Formula  Symmetry  System  experiment  Functional  Remark  Debye temperature derived from elastic moduli [K]
In2AsSb  Pmm2  -  -  DFT-PBEsol  -  212.9
SrSb4  P21/c  -  -  DFT-r2SCAN  -  135.7
Ru4Fe3Si  I4/mmm  -  -  PET-OMat-S (machine-learned potential)  -  468.4
Pd3Ag2Sb  Cmmm  -  -  DFT-PBEsol  doubtful: it relaxed to a cell whose proportions differ from the given one's by over 8%  246.9
PbCl2-type CaF2  -  -  CaF2 (fluorite, Fm-3m): Debye temperature = 470 K  PET-OMAD-S (machine-learned potential)  -  433.0
La2FeRuGe2  P21/m  2 + 2 superlattice  -  DFT-r2SCAN  -  262.0
SnPdNi2  P4/mmm  -  -  PET-OMAD-S (machine-learned potential)  -  365.6
Pt5Al3  Cmmm  -  -  DFT-PBEsol  -  320.6
TiHfGe2  R-3m  -  -  DFT-PBEsol  -  281.1
MnTl2F6  P-3m1  -  -  DFT-PBEsol  -  146.4
PbThCs2SeS3  Pm  -  -  DFT-HSE06  -  194.8
UAs  Pm-3m  -  -  DFT-PBEsol  -  195.5